InIrS$_{3}$ (I4$_{1}$/amd)
functional: PBEsol
magnetic moment per formula unit: 0.00 μB

CsLaBe$_{4}$N$_{4}$ (P4/mbm)
functional: r2SCAN+rVV10
total spin moment per formula unit: 0.00 μB